Computed values

Calculations on C7H10N2O2 (P-1) with r²SCAN+rVV10 yield an E above hull of 112 meV per atom, a cohesive energy Ec of 4.75 eV/atom and a theoretical density of 1.50 g/cm3.
With r²SCAN+rVV10, we obtain for ScOBr (Pmmn) an E above hull of 0.0 meV per atom, a cohesive energy Ec of 5.93 eV/atom and a theoretical density of 3.87 g/cm3.
Calculations on Cr2MnCoO6 (R3) with r²SCAN+U yield an E above hull of 27 meV per atom and a theoretical density of 5.36 g/cm3.
Calculations on C3H14N2O11S2U (P2/c) with r²SCAN+rVV10 yield an E above hull of 73 meV per atom, a cohesive energy Ec of 4.41 eV/atom, a theoretical density of 3.02 g/cm3 and a formation energy per atom including spin-orbit coupling of -1.112 eV/atom.
Calculations on C8H12Br4 (P2_1/c) with r²SCAN+rVV10 yield an E above hull of 98 meV per atom, a cohesive energy Ec of 4.08 eV/atom and a theoretical density of 2.52 g/cm3.
With r²SCAN+rVV10, we obtain for C11H16O2 (P2_1) an E above hull of 150 meV per atom, a cohesive energy Ec of 4.61 eV/atom and a theoretical density of 1.30 g/cm3.
With r²SCAN+rVV10, we obtain for C4H10Cu2I2N2 (C2/c) an E above hull of 152 meV per atom, a cohesive energy Ec of 3.93 eV/atom, a theoretical density of 3.39 g/cm3 and a formation energy per atom including spin-orbit coupling of -0.177 eV/atom.
With r2SCAN, we obtain for V2TmK3O8 (P-3m1) (remark: 4f levels left out) an E above hull of 0.0 meV per atom and a theoretical density of 3.83 g/cm3.
Calculations on Au2MgF12 (C2/c) with r2SCAN yield an E above hull of 0.0 meV per atom, a cohesive energy Ec of 2.86 eV/atom, a theoretical density of 5.51 g/cm3 and a formation energy per atom including spin-orbit coupling of -1.621 eV/atom.
With r2SCAN, we obtain for Li5GaO4 (Pmmn) an E above hull of 11 meV per atom, a cohesive energy Ec of 4.30 eV/atom and a theoretical density of 2.94 g/cm3.
Measurements on Ti2Er2O7 (Fd-3m) find a density of 7000 kg/m³. With r2SCAN, we obtain for Ti2Er2O7 (Fd-3m) (remark: 4f levels left out) an E above hull of 0.0 meV per atom and a theoretical density of 7.14 g/cm3.
With r2SCAN, we obtain for RbAg3CdC6N6 (P312) an E above hull of 313 meV per atom, a cohesive energy Ec of 4.78 eV/atom and a theoretical density of 3.14 g/cm3.
With r²SCAN+U, we obtain for CuNi2Ge4O12 (P-1) an E above hull of 155 meV per atom and a theoretical density of 5.14 g/cm3.
Calculations on Ba2SeS (Pmmn) with r²SCAN+rVV10 yield an E above hull of 5 meV per atom, a cohesive energy Ec of 4.97 eV/atom and a theoretical density of 4.66 g/cm3.
Calculations on PaCsGeO5 (C2/c) with r2SCAN yield an E above hull of 37 meV per atom, a cohesive energy Ec of 5.87 eV/atom, a theoretical density of 6.08 g/cm3 and a formation energy per atom including spin-orbit coupling of -2.739 eV/atom.
With r²SCAN+rVV10, we obtain for SnBiTlS3 (P2_1/m) an E above hull of 14 meV per atom, a cohesive energy Ec of 3.43 eV/atom, a theoretical density of 6.70 g/cm3 and a formation energy per atom including spin-orbit coupling of -0.412 eV/atom.
With r²SCAN+rVV10, we obtain for PtRb4O2 (R-3m) an E above hull of 47 meV per atom, a cohesive energy Ec of 3.10 eV/atom, a theoretical density of 5.64 g/cm3 and a formation energy per atom including spin-orbit coupling of -0.916 eV/atom.
With r2SCAN, we obtain for PuTl2RbF6 (P2_1/c) an E above hull of 65 meV per atom, a cohesive energy Ec of 4.30 eV/atom, a theoretical density of 6.54 g/cm3 and a formation energy per atom including spin-orbit coupling of -2.905 eV/atom.
With r2SCAN, we obtain for NaRbSiF6 (P312) an E above hull of 27 meV per atom, a cohesive energy Ec of 4.66 eV/atom and a theoretical density of 2.82 g/cm3.
With r²SCAN+U, we obtain for URb2Br4Cl2 (C2/m) an E above hull of 6 meV per atom and a theoretical density of 4.20 g/cm3.
With r2SCAN, we obtain for BeGeAsP (I2_12_12_1) an E above hull of 8 meV per atom, a cohesive energy Ec of 3.77 eV/atom and a theoretical density of 4.19 g/cm3.
In experiments on Y2O2S (P-3m1), the density is 4.9 g/cm³ (Tb-activated phosphor). Calculations on Y2O2S (P6_3/mmc) with r2SCAN yield an E above hull of 12 meV per atom, a cohesive energy Ec of 6.88 eV/atom and a theoretical density of 4.86 g/cm3.
With r²SCAN+U+rVV10, we obtain for CuCs2Br4 (Pnma) an E above hull of 5 meV per atom and a theoretical density of 4.26 g/cm3.
With r²SCAN+rVV10, we obtain for RbTlAgBr6 (C2) an E above hull of 59 meV per atom, a cohesive energy Ec of 2.47 eV/atom, a theoretical density of 4.61 g/cm3 and a formation energy per atom including spin-orbit coupling of -0.768 eV/atom.
With r²SCAN+rVV10, we obtain for ScAuSrTe3 (P2_1/m) an E above hull of 26 meV per atom, a cohesive energy Ec of 4.19 eV/atom, a theoretical density of 6.85 g/cm3 and a formation energy per atom including spin-orbit coupling of -1.263 eV/atom.
Calculations on KLiCrO4 (Pna21) with r2SCAN yield an E above hull of 0.0 meV per atom, a cohesive energy Ec of 4.62 eV/atom and a theoretical density of 2.60 g/cm3.
With r²SCAN+rVV10, we obtain for Sn5Ge3Br16 (Cm) an E above hull of 46 meV per atom, a cohesive energy Ec of 2.90 eV/atom, a theoretical density of 4.30 g/cm3 and a formation energy per atom including spin-orbit coupling of -0.677 eV/atom.
Calculations on Cu2Br3Cl (C2/m) with r²SCAN+rVV10 yield an E above hull of 8 meV per atom, a cohesive energy Ec of 2.85 eV/atom and a theoretical density of 4.65 g/cm3.
With r2SCAN, we obtain for Fe4CaSi6 (I-42m) an E above hull of 164 meV per atom, a cohesive energy Ec of 4.61 eV/atom and a theoretical density of 4.68 g/cm3.
With r²SCAN+rVV10, we obtain for BaCaAsF (P4/nmm) an E above hull of 70 meV per atom, a cohesive energy Ec of 4.50 eV/atom and a theoretical density of 4.29 g/cm3.
Calculations on PuPtRa2O6 (Fm-3m) with r2SCAN yield an E above hull of 0.0 meV per atom, a cohesive energy Ec of 5.38 eV/atom, a theoretical density of 10.68 g/cm3 and a formation energy per atom including spin-orbit coupling of -2.517 eV/atom.
Measurements on In11Sn5.5S22 (alloy) find a density of 4.98 g/cm³ (single crystal, experimental density). With r2SCAN, we obtain for SnIn2S4 (Pnma) an E above hull of 22 meV per atom, a cohesive energy Ec of 3.50 eV/atom, a theoretical density of 4.86 g/cm3 and a formation energy per atom including spin-orbit coupling of -0.661 eV/atom.